At the r²SCAN+rVV10 with HSE06 band edges level, R-3c Ga2O3(01-12) on P2/c ScNbO4(010) shows a valence band offset ΔE_v (positive if lower in ScNbO4) of 0.670 eV and a conduction band offset ΔE_c (positive if lower in ScNbO4) of 0.168 eV.